Formula  Symmetry  Theory  Result
cesium thallium bismuth fluoride (Cs2TlBiF6)  #225  DFT-PBE  unit cell volume (Z = 4) 991.2 Å³
VGeBi  #107  SCAN  unit cell volume 113.7 Å³; number of formula units Z 2
potassium cobalt sulfide (K6CoS4)  #186  r2SCAN+rVV10  unit cell volume 616.7 Å³; number of formula units Z 2
AlB4N3P2  #8  DFT-PBEsol  unit cell volume 173.9 Å³; number of atoms in the cell 20; volume per atom 8.694 Å³